{"compound": "La₃Cu₃Sb₄", "space_group": "I4̄3d", "system": "+0.75% biaxial strain parallel to (110)", "method": "DFT-PBEsol", "median optical transition energy E_med [eV]": 2.067, "strain energy Es [meV atom⁻¹]": 1.348, "⟨σ∥⟩ (tension positive) [GPa]": 1.283}
{"compound": "lanthanum hydride oxide", "space_group": "P4/nmm", "system": "free holes", "method": "r2SCAN + SOC", "Seebeck coefficient (1e+18 cm⁻³ doping, 600 K) [μV K⁻¹]": 591, "Seebeck coefficient (1e+19 cm⁻³ doping, 600 K) [μV K⁻¹]": 394, "Seebeck coefficient (1e+20 cm⁻³ doping, 600 K) [μV K⁻¹]": 206}
{"compound": "Mg₂MnAsO₆", "space_group": "P1", "system": "temperature: 600 K", "method": "r2SCAN+U", "phonon thermal conductivity [W/mK]": 6.0, "κL (isotopically pure) [W/mK]": 6.0, "κ_lat (grain size 100 nm) [W/mK]": 4.8, "lattice thermal diffusivity (D_lat) [mm²/s]": 1.6, "CV/V [MJ/(m³ K)]": 3.86, "heat-capacity-weighted relative anharmonic linewidth (% of phonon frequency)": 3.0}
{"compound": "NiPdGe₂", "space_group": "Pmc2₁", "method": "DFT-r2SCAN", "Ge 4p orbital occupancy per atom": 2.7, "centre of gravity of the occupied Ge 4p states with respect to the Fermi energy [eV]": -4.06}
{"compound": "La₃AlO", "space_group": "Pm3̄m", "method": "r2SCAN+rVV10", "average volume per atom [Å^3/atom]": 25.3}
{"compound": "CrZn₁₅", "space_group": "P6̄m2", "method": "DFT-r2SCAN", "modulus of rigidity [GPa]": 37.8, "modulus of elasticity in tension [GPa]": 100, "transverse contraction ratio": 0.32, "D_calc [g/cm^3]": 7.59, "bulk modulus B [GPa]": 94.3, "universal anisotropy": 0.02}
{"compound": "Zr₃Pd₄Bi₂Sb₂", "space_group": "I4̄2m", "method": "DFT-r2SCAN", "Sb quadrupolar coupling constant CQ (absolute value) [MHz]": 111, "highest ν_NQR(Sb) [MHz]": 33.2}
{"compound": "Nb₂VC₂", "space_group": "C2/m", "method": "DFT-r2SCAN", "computed Eg [eV]": 0.00}